Computed values

When tetragonal SnPd5P (#123) is calculated with DFT (r2SCAN), the density is 10.37 g/cm3, the formation energy with respect to competing phases is -35 meV per atom, the E_coh is 4.43 eV/atom and the density of states at the Fermi level is 0.44 per eV per atom.
When trigonal GeBrCl (#156) is calculated with r2SCAN+D4, the density is 3.72 g/cm3 and the formation energy with respect to competing phases is 65 meV per atom.
When hexagonal AlPt2Sc (#194) is calculated with DFT (PBEsol), the density is 11.48 g/cm3 and the density of states at the Fermi level is 0.65 per eV per atom.
We ran r2SCAN+rVV10 on nepheline (AlNaSiO4) (#173) (non-spin-polarized) and found that its density is 2.73 g/cm3 and its E_coh is 6.01 eV/atom. Experimentally, AlNaSiO4 (nepheline, hexagonal, P63) has a density of 2.623 g/cm³ (298 K).
We ran DFT (r2SCAN) on LuMgBC2 (Cm) and found that its density is 6.01 g/cm3 and its E_coh is 5.73 eV/atom.
When AgNO3 (R3c) is calculated with r2SCAN+rVV10, the density is 4.70 g/cm3, the formation energy with respect to competing phases is -63 meV per atom and the E_coh is 3.64 eV/atom. Measurements on AgNO3 (Pbca) find a density of 4.352 g/cm³ (292 K).
We ran DFT (r2SCAN) on monoclinic PbNaP2Se6 (#4) (non-spin-polarized) and found that its density is 4.84 g/cm3, its E_coh is 3.00 eV/atom and its density of states at the Fermi level is 0.885 per eV per atom.
When rhombohedral SnBaRb2F6 (#146) is calculated with DFT (r2SCAN), the density is 4.34 g/cm3 and the E_coh is 4.29 eV/atom.
We ran r2SCAN+rVV10 on rhombohedral TlLiPo (#166) and found that its density is 7.25 g/cm3, its formation energy with respect to competing phases is 52 meV per atom and its E_coh is 2.70 eV/atom.
We ran r2SCAN+rVV10 on ZnHfN2 (R-3m) and found that its density is 8.25 g/cm3, its formation energy with respect to competing phases is 118 meV per atom and its E_coh is 5.60 eV/atom.
When cubic CuPdY2 (#225) is calculated with DFT (PBE), the density is 6.72 g/cm3, the formation energy with respect to competing phases is 30 meV per atom, the E_coh is 4.46 eV/atom and the density of states at the Fermi level is 0.76 per eV per atom.
When hexagonal BeV2B6 (#191) is calculated with DFT (PBE), the density is 4.20 g/cm3, the formation energy with respect to competing phases is 90 meV per atom, the E_coh is 6.19 eV/atom and the density of states at the Fermi level is 0.34 per eV per atom.
When orthorhombic Ag2Se (#63) is calculated with DFT (r2SCAN), the density is 7.13 g/cm3, the formation energy with respect to competing phases is 18 meV per atom and the E_coh is 2.87 eV/atom. In experiments on Ag2Se (P212121), the density is 8.216 g/cm³ (288 K) and the cohesive energy is 2.91 eV per atom (heats of formation).
We ran r2SCAN+U on monoclinic RhNiSr2O6 (#14) and found that its density is 5.98 g/cm3 and its formation energy with respect to competing phases is -2 meV per atom.
When tetragonal GaCsF4 (#123) is calculated with DFT (r2SCAN), the density is 4.76 g/cm3, the formation energy with respect to competing phases is -8 meV per atom and the E_coh is 4.20 eV/atom.
We ran r2SCAN+rVV10 on orthorhombic Zn2BaAs2 and found that its density is 6.09 g/cm3, its formation energy with respect to competing phases is -121 meV per atom and its E_coh is 3.19 eV/atom.
When tetragonal PdCoK2F6 (#83) is calculated with r2SCAN+U, the density is 4.13 g/cm3.
We ran DFT (PBE) on antiperovskite PbCa3N and found that its density is 4.72 g/cm3, its formation energy with respect to competing phases is -92 meV per atom, its E_coh is 3.54 eV/atom and its density of states at the Fermi level is 0.86 per eV per atom.
We ran DFT (r2SCAN) on orthorhombic Ba2Cl4O4 (#31) and found that its density is 3.60 g/cm3, its formation energy with respect to competing phases is 37 meV per atom and its E_coh is 3.81 eV/atom.
When tetragonal MoTi2 (#139) is calculated with DFT (r2SCAN), the density is 6.42 g/cm3, the E_coh is 5.04 eV/atom and the density of states at the Fermi level is 1.22 per eV per atom.
We ran DFT (r2SCAN) on tetragonal Re2W3ScB4 (#131) and found that its density is 14.57 g/cm3, its E_coh is 7.19 eV/atom and its density of states at the Fermi level is 0.47 per eV per atom.
We ran DFT (r2SCAN) on tetragonal PtMg (#123) and found that its density is 11.79 g/cm3, its E_coh is 4.61 eV/atom and its density of states at the Fermi level is 0.20 per eV per atom.
When monoclinic NbSeI3 (#15) is calculated with r2SCAN+D4, the density is 5.28 g/cm3 and the formation energy with respect to competing phases is 2 meV per atom.
When monoclinic InSeBr (#11) is calculated with r2SCAN+rVV10, the density is 5.35 g/cm3 and the E_coh is 3.09 eV/atom. In the lab, InSeBr (CdCl2 type, R-3m) shows a density of 5.11 g/cm³ (experimental density, not X-ray).
When tetragonal CsBF4 (#141) is calculated with DFT (r2SCAN), the density is 3.57 g/cm3 and the E_coh is 4.99 eV/atom. Experimentally, CsBF4 (barite type, Pnma) has a density of 3.305 g/cm³.
When monoclinic Ca3C3Cl2 (#12) is calculated with r2SCAN+rVV10, the density is 2.53 g/cm3, the formation energy with respect to competing phases is 78 meV per atom and the E_coh is 5.26 eV/atom.
When Co2TiSi (Fm-3m) is calculated with DFT (r2SCAN), the density is 6.90 g/cm3, the E_coh is 5.39 eV/atom and the density of states at the Fermi level is 0.201 per eV per atom.
When orthorhombic NiAgF3 (#63) is calculated with r2SCAN+U, the density is 6.15 g/cm3 and the formation energy with respect to competing phases is -1 meV per atom.
When TlPb2Nb3O10 (Pmc21) is calculated with DFT (r2SCAN), the density is 7.31 g/cm3, the formation energy with respect to competing phases is 16 meV per atom and the E_coh is 5.81 eV/atom.
We ran r2SCAN+rVV10 on monoclinic Ba(OH)2·H2O (#8) and found that its density is 3.57 g/cm3, its formation energy with respect to competing phases is 20 meV per atom and its E_coh is 4.15 eV/atom. When Ba(OH)2(H2O) (phase not stated) is measured, the density is 3.743 g/cm³ (298 K).
When Na2Yb3 (P-3m1) (no spin) is calculated with r2SCAN+rVV10, the density is 5.26 g/cm3, the E_coh is 1.73 eV/atom and the density of states at the Fermi level is 0.806 per eV per atom.
We ran r2SCAN+rVV10 on rhombohedral SnHf2N3 (#166) and found that its density is 10.00 g/cm3, its formation energy with respect to competing phases is 65 meV per atom, its E_coh is 6.66 eV/atom and its density of states at the Fermi level is 0.10 per eV per atom.